{"formula": "Ca2LaYIr2Zn2", "sg": "C2, No. 5", "xc": "PBEsol", "cell volume V (Z = 4) [Å³]": 733.8}
{"formula": "CsS2", "sg": "I4/mmm, No. 139", "xc": "PBE", "cell volume V [Å³]": 223.6, "number of atoms in the cell": 6}
{"formula": "CuHf", "sg": "Pm-3m, No. 221", "xc": "PET-OMat-S (machine-learned potential)", "cell volume V (Z = 1) [Å³]": 33.81, "volume per atom [Å³]": 16.91}
{"formula": "C8H9IN2O3", "sg": "P-1, No. 2", "xc": "HSE06+D3", "cell volume V (Z = 2) [Å³]": 517.6}
{"formula": "Cd4As2I3", "sg": "Pa-3, No. 205", "xc": "PBE+D3", "cell volume V [Å³]": 2202, "number of atoms in the cell": 72}
{"formula": "LaInAl", "sg": "P63/mmc", "xc": "rVV10", "cell volume V (Z = 2) [Å³]": 159.6}
{"formula": "KRbMg4As2S2", "sg": "C222", "xc": "PET-MAD-S 1.6 (machine-learned potential)", "cell volume V (20 atoms) [Å³]": 597.3}
{"formula": "Hf2AlC MAX phase", "sg": "P63/mmc", "xc": "r2SCAN", "cell volume V (Z = 2) [Å³]": 132.4}
{"formula": "BaCaNb2O6", "sg": "P4/mmm", "xc": "r2SCAN", "cell volume V [Å³]": 132.7, "number of formula units Z": 1}
{"formula": "BiSbSeTe2", "sg": "Cm, No. 8", "xc": "PET-MAD-S 1.6+D3(BJ) (machine-learned potential)", "cell volume V (Z = 4) [Å³]": 639.8}
{"formula": "MnPt3O8", "sg": "R-3m, No. 166", "xc": "HSE06", "cell volume V (hexagonal axes) [Å³]": 464.4, "number of formula units Z": 3}
{"formula": "ZrIrZn2", "sg": "Pmmn, No. 59", "xc": "r2SCAN", "cell volume V (Z = 2) [Å³]": 125.8, "volume per atom [Å³]": 15.72}
{"formula": "YTiZr", "sg": "P3m1", "xc": "HSE06", "cell volume V (3 atoms) [Å³]": 71.85}
{"formula": "ZrMo3N4", "sg": "P-3m1, No. 164", "xc": "PET-OMat-S (machine-learned potential)", "cell volume V [Å³]": 84.75, "number of formula units Z": 1, "volume per atom [Å³]": 10.59}
{"formula": "In3GaAs2P2", "sg": "Pmm2, No. 25", "xc": "SOGGA", "cell volume V (8 atoms) [Å³]": 200.3}
{"formula": "PbCd2S3", "sg": "Imm2, No. 44", "xc": "MS1", "cell volume V [Å³]": 345.8, "number of formula units Z": 2, "volume per atom [Å³]": 28.82}